r²SCAN run on Fe4Co (Fmmm) finished: mean Bader basin volume (Fe) = 11.5 Å³, mean Bader basin volume (Co) = 11.6 Å³
r²SCAN run on AgCuGa2O4 (P-6m2), (10-10) surface, ending in CuO2 over 2 Ga, from the bulk band edges finished: surface electron affinity = 4.54 eV
r²SCAN run on monoclinic CuZn₂F₈ (C2/m, monoclinic) finished: vibrational free energy (50 K) = 50 meV/atom, vibrational free energy (100 K) = 48 meV/atom, vibrational free energy (200 K) = 37 meV/atom, vibrational free energy (298 K) = 16 meV/atom, vibrational free energy (600 K) = -86 meV/atom, vibrational free energy (1000 K) = -279 meV/atom
r²SCAN run on orthorhombic LiCu₂O₂ (Pnma, orthorhombic) finished: electron mass (along b) = 1.3 m_e
r²SCAN run on hexagonal Zr₆Ge₂Si (P6̄2m, hexagonal) finished: permittivity at 633 nm (ε1) = -4.0, permittivity at 633 nm (ε2) = 23
r²SCAN+rVV10 run on HgIn(011̄2) on yttrium oxide (110) (remark: this method failed a lab check: work of separation) finished: work of separation = 0.93 J/m²
PBEsol run on orthorhombic La₃Y₃Zn₃AlTl₂ (Imm2, orthorhombic) finished: lowest optical phonon at the zone centre (negative if imaginary) = 32.05 cm⁻¹
MACE-MPA-0 (machine-learned potential) run on orthorhombic Mg₅Cu₃ (Cmmm, orthorhombic) finished: volume = 17.2 Å³/atom
MACE-MPA-0 (machine-learned potential) run on hexagonal BaHOCl (P6₃mc, hexagonal) finished: volume = 23.2 Å³/atom
PBEsol run on orthorhombic Sr₃Zn₆Ga₃PbGe₂ (Fmm2, orthorhombic) finished: formation energy = -0.37 eV/atom
r²SCAN+rVV10 run on HgIn2Bi (Fm-3m) finished: colour CIELAB (L*) = 88, colour CIELAB (a*) = -2, colour CIELAB (b*) = -4, colour CIELAB (C*) = 5
PBEsol run on monoclinic Rb₂KInIBr₃ (Pm, monoclinic) (remark: doubtful) finished: hole mass (harmonic mean over directions) = 1.712 m_e